First-principles data

C₁₈H₁₀F₃NO₆S₄ (space group P1̄)
functional: rVV10
lowest zone-center optical phonon frequency (negative if imaginary): 22.23 1/cm

rock-salt GaN, biaxial ε∥ = -3%, (111) plane
functional: PET-OMat-S+D3(BJ) (machine-learned potential)
lowest zone-center optical phonon frequency (negative if imaginary): 286.9 1/cm

Hg₃CdSe₂Te₂ (space group Pmm2)
functional: PBEsol
lowest zone-center optical phonon frequency (negative if imaginary): 19.31 1/cm
directionally averaged lattice thermal conductivity κL at 300 K: 0.739 W/(m K)
isotropic average of the lattice thermal conductivity tensor at 300 K in the absence of isotopic disorder: 0.741 W/(m K)

LaY₂Cu (space group P4/mmm)
functional: SevenNet-0 (machine-learned potential)
lowest zone-center optical phonon frequency (negative if imaginary): 38.54 1/cm

BeO (space group Pm3̄n), at 15 gigapascals
functional: PET-OMat-S (machine-learned potential)
lowest zone-center optical phonon frequency (negative if imaginary): 317.6 1/cm
directionally averaged lattice thermal conductivity κL at 300 K: 71.98 W/(m K)
isotropic average of the lattice thermal conductivity tensor at 300 K in the absence of isotopic disorder: 72.20 W/(m K)
measured: BeO (P63mc) at ambient pressure: thermal conductivity = 2.1 W/(cm K) (ceramic, 98% BeO)

In4GaN4Sb (space group R3m)
functional: PBEsol
lowest zone-center optical phonon frequency (negative if imaginary): 20.66 1/cm

NaGeP (space group P6₃mc)
functional: PET-OMAD-S (machine-learned potential)
lowest zone-center optical phonon frequency (negative if imaginary): 50.33 1/cm

NiNbTe (space group P3m1), keeping the NiSbTe lattice
functional: BEEF-vdW
lowest zone-center optical phonon frequency (negative if imaginary): 126.7 1/cm

Sn3O4 (space group P21/c), -1% uniaxial strain along [001]
functional: r2SCAN+rVV10
lowest zone-center optical phonon frequency (negative if imaginary): 76.35 1/cm

K2ZnPbO4 (space group P2/m)
functional: SevenNet-l3i5 (machine-learned potential)
lowest zone-center optical phonon frequency (negative if imaginary): 78.90 1/cm

Ti3Mo2Rh (space group P4/mmm)
functional: PBEsol
lowest zone-center optical phonon frequency (negative if imaginary): 82.02 1/cm
300 K lattice-scattering resistivity in the basal plane: 17.06 μΩ·cm
phonon-limited resistivity along the c axis at 300 K: 35.95 μΩ·cm
electron-phonon coupling constant λ: 0.601
electron mean free path λ (300 K): 3.978 nm

Zr₄GeSi (space group I422), biaxial ε∥ = -3%, (100) plane
functional: HSE06
lowest zone-center optical phonon frequency (negative if imaginary): 139.2 1/cm